Simulation summary

Crystal; Space group; Theory; Cell volume V (6 atoms) [Å³]
Ta2Se; P4/nmm; HSE06+D3(BJ); 103.4